First-principles data

HSE06+D3 gives NbOBrI₂ (C2/m, monoclinic) a lattice constant a of 14.60 Å, a lattice constant b of 3.830 Å, a lattice constant c of 12.47 Å, a density of 4.809 g/cm³, a mean distance to the nearest neighbour of 2.363 Å and a β of the conventional cell of 118.7 °.